Crystal	Space group	Case	Method	E_C − E_D (HSE06) [eV]	Acceptor transition level of the defect above the valence band maximum (HSE06) [eV]	Depth of the deepest CTL from the closest band edge (HSE06 hybrid functional) [eV]
ordered Mg0.75Cd0.25Te	P-4m2, #115	Rh(Mg)	the study of a defect in HSE06 (with r2SCAN+rVV10's lattice and size correction)	2.44	1.71	1.06